Calculated properties

Compound & Symmetry & Functional & Mean Bader effective charge Q_B of Fe [e] & Mean Bader effective charge Q_B of Zn [e] & Mean Bader effective charge Q_B of Al [e] \\
\hline
Fe15ZnAl4 & P4/mmm & DFT (r2SCAN) & -0.36 & -0.12 & 1.39 \\